First-principles data

DFT (r2SCAN) run on bismuth ruthenium oxide [Fd-3m] finished: metric chroma (C*) = 8, L* = 53, CIE a* = -4, colour coordinate b* = -7, lowest plasma energy E_p over electric-field directions = 1.35 eV, second-largest principal plasma energy ħω_p as a fraction of the largest = 1